r2SCAN run on GeIn3Pt12 in P4/mmm finished: unit cell volume (16 atoms) = 254.7 Å³
HSE06 run on Al4GeO8 in P-4m2 finished: volume of the conventional unit cell = 119.9 Å³, number of atoms in the cell = 13
PET-OMat-S (machine-learned potential) run on AlGaLi2O4 in Pmn2_1 finished: cell volume = 170.3 Å³, number of formula units Z = 2
HSE12 run on Ga3In3P4Sb2 in Cm finished: cell volume = 609.4 Å³, number of formula units Z = 2
PBEsol run on Al3As4In3N2 in P3m1 finished: unit cell volume = 250.1 Å³, number of formula units Z = 1
r2SCAN+U+rVV10 run on Cl3Mo in P-31c finished: cell volume = 388.2 Å³, number of formula units Z = 4, volume per atom = 24.26 Å³
r2SCAN run on Al2Co3Fe in P-3m1 finished: volume of the conventional unit cell = 67.86 Å³, number of atoms in the cell = 6
r2SCAN+rVV10 run on Li3Mn3Ni2O8 in R-3m finished: unit cell volume (hexagonal axes) = 428.6 Å³, number of atoms in the cell = 48
r2SCAN run on CdMgO2 in Pna2_1 finished: unit cell volume = 221.6 Å³, number of formula units Z = 4
r2SCAN run on AuLuPt2 in P4/mmm finished: conventional cell volume = 68.88 Å³, number of formula units Z = 1
PBEsol+D3(BJ) run on fluorite CdF2 in Fm-3m finished: cell volume (12 atoms) = 153.0 Å³
rMS-RPBEl run on AsBaMoO6 in P312 finished: volume of the conventional unit cell (9 atoms) = 136.0 Å³
HSE06+D3 run on double perovskite Ba2O6TaYb finished: unit cell volume (40 atoms) = 577.2 Å³, volume per atom = 14.43 Å³
r2SCAN+rVV10 run on CoGa5U in P4/mmm finished: conventional cell volume (7 atoms) = 115.7 Å³
r2SCAN run on TlCdBiCl6 in P312 finished: cell volume = 290.9 Å³, number of atoms in the cell = 9
PBE run on CoFe4Ni4Pt in Pm finished: volume of the conventional unit cell (Z = 1) = 118.4 Å³, volume per atom = 11.84 Å³
PBEsol run on Li4Sc3Si4 in Immm finished: unit cell volume (22 atoms) = 347.0 Å³
r2SCAN+rVV10 run on F2HO4PZr in Pma2 finished: conventional cell volume (Z = 2) = 212.0 Å³, volume per atom = 11.78 Å³
SevenNet-l3i5+D3(BJ) (machine-learned potential) run on In4GaAlN6 in P3 finished: unit-cell volume (Z = 1) = 168.3 Å³
r2SCAN run on AsP2Ta3 in Fdd2 finished: volume of the unit cell (Z = 8) = 780.6 Å³
HSE06 run on Er2SbSe in R-3m finished: cell volume (hexagonal axes) = 312.5 Å³, number of atoms in the cell = 12, volume per atom = 26.04 Å³
r2SCAN run on ordered Si0.125Ge0.875 in Cm finished: unit-cell volume = 358.6 Å³, number of atoms in the cell = 16
r2SCAN run on Cu2Te3Zr in Imm2 finished: volume of the conventional unit cell = 345.2 Å³, number of atoms in the cell = 12
PBE+D3 run on Al finished: unit-cell volume (4 atoms) = 64.18 Å³, volume per atom = 16.04 Å³